First-principles data

DFT-HSE06 gives K4Ta3NbO12 (Im-3m) a theoretical bandgap of 3.33 eV.

DFT-r2SCAN gives the 151Eu Mössbauer spectrum of LiEuBO3 (C2/m) a δ(Eu) relative to EuF3 of -13.3 mm/s, a Eu quadrupole interaction eQV_zz of 21.93 mm/s, an EFG V_zz (Eu) of 17.4 ×10²¹ V/m² and an electric field gradient asymmetry η at the europium nucleus of 0.39.

DFT-r2SCAN gives K2LaIO6 (Fm-3m) an average Bader charge of K of 0.86 e, an average Bader charge of La of 2.20 e, an average Bader charge of I of 3.68 e and an average Bader charge of O of -1.27 e.

r2SCAN+rVV10 predicts that 1L-MoTe2/IrO2(110) has an unrelaxed interfacial cleavage energy of 0.557 J/m2, an interfacial separation d_int of 2.39 Å, a contact work function of 5.98 eV and a VL shift on addition of the two-dimensional layer of -0.930 eV.

DFT-r2SCAN gives Li2AgTcCl8 (C2/m) a ΔE_hull of 41 meV/atom, a cohesion energy of 3.11 eV/atom and a mass per unit volume of 2.95 g/cm3.

DFT-r2SCAN gives Ti2CoIr2CuIn2 (P-4m2) a modulus of elasticity in shear of 56.7 GPa, an elastic modulus of 154 GPa, a transverse contraction ratio of 0.36, a mass per unit volume of 11.3 g/cm3, a modulus of hydrostatic compression of 182 GPa and a universal anisotropy index (5G_V/G_R + K_V/K_R − 6) of 1.4.

DFT-r2SCAN gives Hf3RhSi3 (Cmcm) a ρλ along the worst axis of 49.4 ×10⁻¹⁶ Ω m².

r2SCAN+rVV10 predicts that amorphous Ti58Nb19Al14La9 oxide (remark: a learned potential made the glass) has a dens. of 4.37 g/cm3.

r2SCAN+DMFT at 600 K with a fixed double counting predicts that Fe2AlC (P6_3/mmc) (double counting: fixed, bands: r2scan, kelvin: 600) has a share of the density of states projected onto magnetic ions at the poorer gap edge in dynamical mean-field theory (0 if there is no gap or a wide band sets it) of 0.00 %.

r2SCAN+U shifted to the HSE06 gap gives Ca2V3O8 (C2/m) a n(0) of 2.13, an electronic dielectric constant of 4.52, an index of refraction at 589 nm of 2.22, a birefringence Δn at long wavelengths of 0.335, a birefringence at 589 nm of 0.413 and a direct absorption edge (α = 1 μm⁻¹) of 2.78 eV.

DFT-r2SCAN predicts that K2Zn3SiAs4 (C222) has an occupied As 4s band centre relative to the VBM of -10.31 eV, an electron occupation of the 4p subshell per arsenic atom of 4.3 and an occupied As 4p band centre relative to the VBM of -2.48 eV.

r2SCAN with spin–orbit coupling predicts that Ca3InAs2N (Immm) (remark: The undoped crystal's own electrons and holes change the coefficient by 10 μV/K or more up to 10¹⁹ per cm³ at 300 K, up to 10²⁰ at 600 K and up to 10²⁰ at 900 K, and the second set's often at heavier doping and lower temperature too. Those values, of which some even have their sign reversed, hang on the gap, and on giving electrons and holes the same relaxation time. r2SCAN usually makes a gap too narrow. HSE06 gives these bands a gap of 0.02 eV) has an intrinsic Seebeck coefficient along the c axis at 300 K of -80 μV K⁻¹, an intrinsic Seebeck coefficient along the c axis at 600 K of -81 μV K⁻¹ and an intrinsic Seebeck coefficient along the c axis at 900 K of -71 μV K⁻¹.